According to DFT (r2SCAN), Ti5SiSb3 (#193) has an energy above hull of 13 meV/atom, a cohesive energy of 4.62 eV/atom, a states at Fermi level of 0.50 per eV per atom, an unenhanced Sommerfeld coefficient of 10.62 mJ/(mol K²), a density of 6.61 g/cm³ and a formation energy with spin-orbit coupling of -0.645 eV/atom. According to r²SCAN+rVV10, AgMnTe2 (#11) has an energy above hull of 49 meV/atom, a cohesive energy of 3.19 eV/atom, a states at Fermi level of 0.39 per eV per atom, an unenhanced Sommerfeld coefficient of 3.72 mJ/(mol K²), a density of 6.67 g/cm³ and a formation energy with spin-orbit coupling of -0.274 eV/atom. At the DFT (r2SCAN) level, La2Ni4Al5 (#69) shows an energy above hull of 97 meV/atom, a cohesive energy of 4.57 eV/atom, a states at Fermi level of 0.47 per eV per atom, an unenhanced Sommerfeld coefficient of 12.1 mJ/(mol K²) and a density of 5.59 g/cm³. At the DFT (r2SCAN) level, NiSnAs (#14) shows an energy above hull of 0.0 meV/atom, a cohesive energy of 3.82 eV/atom, a states at Fermi level of 0.19 per eV per atom, an unenhanced Sommerfeld coefficient of 1.32 mJ/(mol K²), a density of 7.74 g/cm³ and a formation energy with spin-orbit coupling of -0.227 eV/atom. At the DFT (r2SCAN) level, HfNbFe2 (#123) shows an energy above hull of 156 meV/atom, a cohesive energy of 5.57 eV/atom, a states at Fermi level of 0.68 per eV per atom, an unenhanced Sommerfeld coefficient of 6.40 mJ/(mol K²), a density of 10.58 g/cm³ and a formation energy with spin-orbit coupling of -0.043 eV/atom. According to DFT (r2SCAN), Ca8AuGa2 (#12) has an energy above hull of 26 meV/atom, a cohesive energy of 2.73 eV/atom, a states at Fermi level of 0.55 per eV per atom, an unenhanced Sommerfeld coefficient of 14.3 mJ/(mol K²), a density of 3.25 g/cm³ and a formation energy with spin-orbit coupling of -0.395 eV/atom. At the DFT (r2SCAN) level, Nb3Mn4B7 (#63) shows an energy above hull of 72 meV/atom, a cohesive energy of 5.96 eV/atom, a states at Fermi level of 0.37 per eV per atom, an unenhanced Sommerfeld coefficient of 12.3 mJ/(mol K²) and a density of 7.08 g/cm³. At the r²SCAN+rVV10 level, CsYbCoS3 (#63) shows an energy above hull of 0.0 meV/atom, a cohesive energy of 4.36 eV/atom, a states at Fermi level of 0.51 per eV per atom, an unenhanced Sommerfeld coefficient of 7.20 mJ/(mol K²), a density of 4.96 g/cm³ and a formation energy with spin-orbit coupling of -1.503 eV/atom.